First-principles data

IrMn₃ (space group Cmcm)
functional: r2SCAN
conventional cell volume: 449.3 Å³
number of atoms in the cell: 32
volume per atom: 14.04 Å³

Hg₅Pd₃Na (space group Amm2)
functional: r2SCAN
unit-cell volume: 801.4 Å³
number of atoms in the cell: 36

Mo₃Se₃I (space group R3̄)
functional: r2SCAN+rVV10
unit cell volume (hexagonal axes): 949.2 Å³
number of formula units Z: 6
volume per atom: 22.60 Å³

Ni₉TiSb₂ (space group P4/mmm)
functional: r2SCAN
unit-cell volume (Z = 1): 146.2 Å³
volume per atom: 12.18 Å³

monoclinic WCdSr₂O₆
functional: r2SCAN
cell volume: 273.2 Å³
number of atoms in the cell: 20

HfZnO₃ (space group R3̄)
functional: PBEsol
unit cell volume (hexagonal axes): 342.3 Å³
number of formula units Z: 6

ScK₃Br₆ (space group C2/m)
functional: MACE-MPA-0+D3(BJ) (machine-learned potential)
unit cell volume (20 atoms): 694.3 Å³

ordered Ba₀.₂₅Sr₀.₅Ca₀.₂₅Te (space group Cmmm)
functional: PET-OMat-S (machine-learned potential)
cell volume: 611.3 Å³
number of atoms in the cell: 16

Al₄Pt₅PdCe₂ (space group Cmmm)
functional: r2SCAN
remark: doubtful
volume of the conventional unit cell: 430.7 Å³
number of formula units Z: 2

Pb₆Pt₂SrBa (space group Amm2)
functional: HSEsol
conventional cell volume: 570.2 Å³
number of formula units Z: 2

Ga₄Ca₃Ge₂ (space group P6̄2m)
functional: r2SCAN
volume of the unit cell: 191.0 Å³
number of formula units Z: 1

GeSe (space group Cmcm)
functional: r2SCAN+rVV10
unit-cell volume (Z = 4): 181.8 Å³

W2Mo2CrN5 (space group P3m1)
functional: PBEsol
conventional cell volume: 96.04 Å³
number of atoms in the cell: 10

Al₃AuNi₄ (space group P4/mmm)
functional: PET-OMat-S (machine-learned potential)
unit-cell volume: 100.5 Å³
number of formula units Z: 1

AuCu₃Hf₂ (space group P4mm)
functional: r2SCAN
volume of the conventional unit cell: 94.80 Å³
number of formula units Z: 1

BaZnSn2Se6 (space group P1)
functional: r2SCAN+rVV10
conventional cell volume: 286.6 Å³
number of formula units Z: 1

FeY₇Cl₁₂ (space group R3̄)
functional: r2SCAN+rVV10
unit cell volume (hexagonal axes, Z = 3): 1610 Å³

Fe₂RbP₂ (space group I4/mmm)
functional: r2SCAN+rVV10
cell volume (10 atoms): 202.0 Å³

ZnV (space group Cmmm)
functional: r2SCAN
volume of the unit cell (24 atoms): 326.6 Å³

NbBaRbSe₄ (space group P2₁/m)
functional: PBE
unit cell volume: 509.2 Å³
number of atoms in the cell: 14
volume per atom: 36.37 Å³

cadmoselite (CdSe)
functional: PBEsol
volume of the unit cell (Z = 2): 112.5 Å³
volume per atom: 28.13 Å³

RuV₂ (space group P3̄m1)
functional: SCAN
cell volume V (6 atoms): 78.51 Å³
volume per atom: 13.09 Å³

AuSrS₂ (space group C2/m)
functional: HSE06
conventional cell volume: 398.7 Å³
number of formula units Z: 4
volume per atom: 24.92 Å³

Li2Cd29Sn2Te32 (space group P-4m2)
functional: r2SCAN
cell volume V (65 atoms): 2297 Å³